At the r2SCAN with HSE06 band edges level, antisite Ge on the Te sublattice (Ge$_{\mathrm{Te}}$) in trigonal BaGeTeO$_6$ (P312) (at the chemical potential limit most favorable to the defect) shows a formation energy at the VBM for charge state 0 of 3.88 eV, a formation energy at the VBM for charge state -1 of 5.67 eV and a formation energy at the VBM for charge state -2 of 8.09 eV. According to r²SCAN, orthorhombic Ga$_2$AlNP$_2$ (Imm2) (at 4 GPa) has a lowest Γ-point phonon frequency excluding acoustic modes (imaginary reported as negative) of 99.15 cm-1, an average lattice thermal conductivity at 300 K of 38.75 W m-1 K-1 and an isotropic average of the lattice thermal conductivity tensor at 300 K in the absence of isotopic disorder of 39.88 W m-1 K-1.